| crystal | space group | method | remark | net magnetic moment per f.u. [Bohr magnetons] |
|---|---|---|---|---|
| AsS3Sc6 | No. 12 | r²SCAN | - | 0.00 |
| GeMnZr | No. 139 | HSE | other calculations of this phase find no net moment | 3.95 |